Computed values

When tetragonal CaMoO4(112)/hexagonal CdS(11-20) is calculated with r2SCAN+rVV10 with HSE06 band edges, the E_v(CaMoO4) - E_v(CdS) is -2.13 eV and the E_c(CaMoO4) - E_c(CdS) is 0.50 eV.
We ran r2SCAN+rVV10 with HSE06 band edges on cubic Lu2O3(100)/X1-La2SiO5(100) and found that its E_v(Lu2O3) - E_v(La2SiO5) is 0.61 eV and its E_c(Lu2O3) - E_c(La2SiO5) is 0.09 eV.
When tetragonal CuInS2(110)/cubic AlAs(110) is calculated with r2SCAN+rVV10 with HSE06 band edges, the E_v(CuInS2) - E_v(AlAs) is -0.10 eV.
When sulvanite-type Cu3TaTe4(100)/cubic ZnSe(110) is calculated with r2SCAN+rVV10 with HSE06 band edges, the E_v(Cu3TaTe4) - E_v(ZnSe) is 1.77 eV and the E_c(Cu3TaTe4) - E_c(ZnSe) is 1.06 eV.
When tetragonal ZnSnP2(101)/tetragonal MgSiAs2(101), coincidence cell 2 is calculated with r2SCAN+rVV10 with HSE06 band edges (remark: not checked against measurements), the E_v(ZnSnP2) - E_v(MgSiAs2) is 0.17 eV and the E_c(ZnSnP2) - E_c(MgSiAs2) is 0.13 eV.
When tetragonal Ga2AsP(100) [zincblende (110)]/cubic RuSi(110) is calculated with r2SCAN+rVV10 with HSE06 band edges, the E_v(Ga2AsP) - E_v(RuSi) is -0.66 eV and the E_c(Ga2AsP) - E_c(RuSi) is 0.40 eV.
We ran r2SCAN+rVV10 with HSE06 band edges on orthorhombic KO(110)/cubic C(100) and found that its E_v(KO) - E_v(C) is -0.547 eV and its E_c(KO) - E_c(C) is -1.61 eV.
We ran r2SCAN+rVV10 with HSE06 band edges on cubic TlBr(110)/orthorhombic BaB2Se6(001) and found that its E_v(TlBr) - E_v(BaB2Se6) is -0.493 eV and its E_c(TlBr) - E_c(BaB2Se6) is -1.23 eV.
We ran r2SCAN+rVV10 with HSE06 band edges on rhombohedral MgTiO3(01-12)/monoclinic HfSe3(001) and found that its E_v(MgTiO3) - E_v(HfSe3) is -1.59 eV and its E_c(MgTiO3) - E_c(HfSe3) is 2.85 eV.
We ran r2SCAN+rVV10 with HSE06 band edges on X1-La2SiO5(010)/rhombohedral Ca2AsI(10-14) and found that its E_v(La2SiO5) - E_v(Ca2AsI) is -3.10 eV and its E_c(La2SiO5) - E_c(Ca2AsI) is 1.04 eV.
When β-In2S3(001)/orthorhombic Bi2GeO5(100) is calculated with r2SCAN+rVV10 with HSE06 band edges, the E_v(In2S3) - E_v(Bi2GeO5) is 1.36 eV.
When F-43m ZrCoBi(110) on F-43m GaSb(110) is calculated with r2SCAN+rVV10 with HSE06 band edges, the E_v(ZrCoBi) - E_v(GaSb) is -0.20 eV and the E_c(ZrCoBi) - E_c(GaSb) is 0.49 eV.
When orthorhombic Ca2SnO4(010)/hexagonal ZnO(0001)A is calculated with r2SCAN+rVV10 with HSE06 band edges, the E_v(Ca2SnO4) - E_v(ZnO) is -0.0790 eV and the E_c(Ca2SnO4) - E_c(ZnO) is 1.87 eV.
When orthorhombic LaCrO3(100)/cubic AlAs(110) is calculated with r2SCAN+rVV10 with HSE06 band edges, the E_v(LaCrO3) - E_v(AlAs) is -2.40 eV and the E_c(LaCrO3) - E_c(AlAs) is 0.0249 eV.
We ran r2SCAN+rVV10 with HSE06 band edges on Pbca PdS2(001) on I-42d CuInSe2(103) and found that its E_v(PdS2) - E_v(CuInSe2) is 0.118 eV and its E_c(PdS2) - E_c(CuInSe2) is 0.282 eV.
When pyrochlore Ca2Ta2O7(110)/cubic ScNiSb(110) is calculated with r2SCAN+rVV10 with HSE06 band edges, the E_v(Ca2Ta2O7) - E_v(ScNiSb) is -3.43 eV and the E_c(Ca2Ta2O7) - E_c(ScNiSb) is -0.08 eV.
When monoclinic Pb2O3(10-1)/cubic ZnGa2O4(110) is calculated with r2SCAN+rVV10 with HSE06 band edges, the E_v(Pb2O3) - E_v(ZnGa2O4) is 0.947 eV and the E_c(Pb2O3) - E_c(ZnGa2O4) is -1.48 eV.
We ran r2SCAN+rVV10 with HSE06 band edges on Pa-3 PtP2(100) on I4mm Pb2ZrTiO6(110) [perovskite (100)] and found that its E_v(PtP2) - E_v(Pb2ZrTiO6) is 1.93 eV.
We ran r2SCAN+rVV10 with HSE06 band edges on P63/mmc MoTe2(0001) on R-3m RbLaSe2(11-20) and found that its E_v(MoTe2) - E_v(RbLaSe2) is 0.17 eV and its E_c(MoTe2) - E_c(RbLaSe2) is -1.50 eV.
We ran r2SCAN+rVV10 with HSE06 band edges on monoclinic Nb2O5(100)/cubic Xe(111) and found that its E_v(Nb2O5) - E_v(Xe) is -0.590 eV and its E_c(Nb2O5) - E_c(Xe) is -3.45 eV.
When cubic NaF(100)/tetragonal CuInSe2(110) is calculated with r2SCAN+rVV10 with HSE06 band edges, the E_v(NaF) - E_v(CuInSe2) is -4.43 eV and the E_c(NaF) - E_c(CuInSe2) is 3.67 eV.
When P-4m2 InGaP2(112) [zincblende (110)] on P42/mnm ZnF2(100) is calculated with r2SCAN+rVV10 with HSE06 band edges, the E_v(InGaP2) - E_v(ZnF2) is 3.86 eV and the E_c(InGaP2) - E_c(ZnF2) is -0.51 eV.
We ran r2SCAN+rVV10 with HSE06 band edges on monoclinic HfO2(111)/orthorhombic YCuS2(100) and found that its E_v(HfO2) - E_v(YCuS2) is -2.52 eV and its E_c(HfO2) - E_c(YCuS2) is 0.50 eV.
When tetragonal CuAlSe2(110)/tetragonal Ga2AsP(100) [zincblende (110)] is calculated with r2SCAN+rVV10 with dielectric-dependent hybrid r2SCAN band edges (remark: not checked against measurements), the E_v(CuAlSe2) - E_v(Ga2AsP) is -0.46 eV and the E_c(CuAlSe2) - E_c(Ga2AsP) is 0.26 eV.
We ran r2SCAN+rVV10 with HSE06 band edges on monoclinic Pb2O3(100)/tetragonal CdZnTe2(100) [zincblende (110)] and found that its E_v(Pb2O3) - E_v(CdZnTe2) is -1.89 eV and its E_c(Pb2O3) - E_c(CdZnTe2) is -1.43 eV.
We ran r2SCAN+rVV10 with HSE06 band edges on cubic CsH(100)/orthorhombic CsO(010) and found that its E_v(CsH) - E_v(CsO) is -0.84 eV and its E_c(CsH) - E_c(CsO) is -0.85 eV.
We ran r2SCAN+rVV10 with dielectric-dependent hybrid r2SCAN band edges on tetragonal AlInAs2(112) [zincblende (110)]/cubic AlAs(110) (remark: not checked against measurements) and found that its E_v(AlInAs2) - E_v(AlAs) is 0.46 eV and its E_c(AlInAs2) - E_c(AlAs) is -0.19 eV.
We ran r2SCAN+rVV10 with HSE06 band edges on Fm-3m NaBr(110) on Pmc21 AlInN2(100) [wurtzite (11-20)] and found that its E_v(NaBr) - E_v(AlInN2) is -1.73 eV and its E_c(NaBr) - E_c(AlInN2) is 1.09 eV.
When Cmcm SnSe(111) on P-3m1 TiS2(0001) is calculated with r2SCAN+rVV10 with HSE06 band edges, the E_v(SnSe) - E_v(TiS2) is 0.19 eV and the E_c(SnSe) - E_c(TiS2) is 0.07 eV.
When rhombohedral Ga2O3(0001)/cubic GeTe(111) is calculated with r2SCAN+rVV10 with HSE06 band edges, the E_v(Ga2O3) - E_v(GeTe) is -4.02 eV and the E_c(Ga2O3) - E_c(GeTe) is 0.33 eV.
When Pnma YCuS2(100) on Fm-3m BaO(100) is calculated with r2SCAN+rVV10 with HSE06 band edges, the E_v(YCuS2) - E_v(BaO) is 0.0866 eV and the E_c(YCuS2) - E_c(BaO) is -0.489 eV.
When R3m MoS2(0001) on P63/mmc MoTe2(0001) is calculated with r2SCAN+rVV10 with HSE06 band edges, the E_v(MoS2) - E_v(MoTe2) is -0.312 eV and the E_c(MoS2) - E_c(MoTe2) is -0.110 eV. As measured, the interface of MoTe2 with MoS2 has a valence band offset of 0.9 eV (in size, atomically thin van der Waals heterostructure, XPS and UV-Vis absorption) and a conduction band offset of 0.46 eV (in size, atomically thin van der Waals heterostructure, XPS and UV-Vis absorption).